First-principles data

According to DFT-PBEsol, MoSi2Zr in R-3m, No. 166 has a density of 5.958 g/cm³, a mean distance to the nearest neighbour of 2.530 Å, a lattice constant a of 3.658 Å, a lattice constant c of 17.56 Å and a mean distance from the Mo site to its 6 nearest neighbours of 2.489 Å.

At the DFT (r2SCAN) level, H11Na2Ta3W6 in Imm2, No. 44 shows a density of 12.34 g/cm³, a cohesive energy of 4.56 eV/atom and a states at Fermi level of 0.20 per eV per atom.